Simulation summary

Compound & Symmetry & System & Method & Remark & Result \\
\hline
Te2SO4F6 & P212121 & - & r2SCAN & signs depend on the cell's orientation & ionic Pockels coefficient r41 -1.87 pm/V; ionic Pockels coefficient r63 -0.07 pm/V; ionic Pockels coefficient r52 0.29 pm/V \\
monoclinic Mg2Zn2STe3 & No. 8 & - & PBEsol & - & electron effective mass 0.16 mₑ \\
Sc5CN4 & I4/m & - & r2SCAN & - & per-atom electron population of the occupied Sc(3d) states 1.5; occupied Sc 3d band centre relative to E_F -2.15 eV; per-atom electron population of the occupied C(2p) states 3.3; occupied C 2p band centre relative to E_F -1.11 eV; per-atom electron population of the occupied N(2p) states 4.2; occupied N 2p band centre relative to E_F -2.30 eV \\
Ba2Ag2TeSF2 & P4mm & - & r2SCAN & - & ΔE_hull 12 meV per atom; energy of cohesion 4.32 eV/atom; crystallographic density D_x 6.17 g/cc; formation energy E_f calculated with spin–orbit coupling (SOC) -2.220 eV/atom \\
orthorhombic Cs2Pt3S4 & No. 69 & Sb_S, 1-in-16 replacement & HSE06 & - & calculated maximum gap around the Fermi energy 1.575 eV; calculated highest occupied to lowest unoccupied eigenvalue gap 0.745 eV; net magnetic moment of the simulation cell (spin only) 1 μ_B; largest on-site spin moment 0.173 μ_B \\
orthorhombic BaNi2Si & No. 59 & (001) surface plane, terminated by Ba over Ni2Si & r2SCAN & - & scalar surface stress ½ Tr f (positive if tensile) 1.1 N/m \\
monoclinic Ni(SeO3)2 & No. 14 & - & r²SCAN+U & - & EFG V_zz (Ni) -1.19 ×10²¹ V/m²; EFG asymmetry (Ni) 0.96; magnitude of the Ni quadrupole coupling constant 4.66 MHz; highest nuclear quadrupole resonance frequency of nickel 2.66 MHz; EFG V_zz (Se) -34.9 ×10²¹ V/m²; EFG asymmetry (Se) 0.09 \\
CaAg3 & R-3m & - & r2SCAN & - & CIELAB lightness 93; a* value -1; b* 7; chroma (C*_ab) 8 \\